Calculated properties

We ran DFT-r2SCAN on Ba₂YTaO₆ (barium yttrium tantalate) in C2/m and found that its density is 7.05 g/cm³.

When HfTi₂Ni₉ in P4/mmm is calculated with DFT-r2SCAN, the mean interband ε″ (800–2500 nm) is 24.